BiSbSi2Se6 [R3, rhombohedral]
functional: rev-vdW-DF2
cell volume V (hexagonal axes, Z = 3): 807.3 Å³
volume per atom: 26.91 Å³